crystal; symmetry; theory; result
L12 TiRh3; -; r2SCAN meta-GGA; "average vibrational frequency of the titanium atoms 193 cm-1; average vibrational frequency of the rhodium atoms 168 cm-1"
rhombohedral SbI3; R-3; r2SCAN+rVV10; "average vibrational frequency of the antimony atoms 97 cm-1; average vibrational frequency of the iodine atoms 71 cm-1"
TiRu7O16; Immm; r2SCAN meta-GGA; "average phonon frequency 392 cm-1; Θ_D from the first moment of the phonon DOS 752 K; zero-point vibrational energy 72.9 meV atom⁻¹; constant-volume specific heat (Cv, 298 K) 0.435 J/g·K"
Zn2SnGeAs4; I-4; r2SCAN meta-GGA; "average vibrational frequency of the zinc atoms 148 cm-1; average vibrational frequency of the tin atoms 138 cm-1; average vibrational frequency of the germanium atoms 188 cm-1; average vibrational frequency of the arsenic atoms 177 cm-1"